Simulation summary

At the r²SCAN level, Tb2FeN3 in Immm (remark: 4f moments left out) shows a total magnetic moment of 0.00 μB/formula unit.
At the r²SCAN level, F6 K1 Li1 Rh1 in P312 shows a total magnetic moment of 1.00 μB/formula unit.